First-principles data

CaNiGe [P2_1/c] / DFT (r2SCAN) / D_calc: 4.94 g/cm3 / energy above the lowest-energy combination of other phases: -11 meV/atom / cohesive energy: 4.12 eV atom⁻¹ / density of states at the Fermi level: 0.29 per eV per atom
Re2RuB6 [Cmcm] / DFT (r2SCAN) / D_calc: 11.06 g/cm3 / energy above the lowest-energy combination of other phases: -1 meV/atom / cohesive energy: 6.92 eV atom⁻¹ / density of states at the Fermi level: 0.19 per eV per atom